Computed values

At the PET-MAD-S 1.6 (machine-learned potential) level, Si₅C₃Ge₂ (space group Imm2) shows a unit cell volume of 272.5 Å³ and a number of atoms in the cell of 20.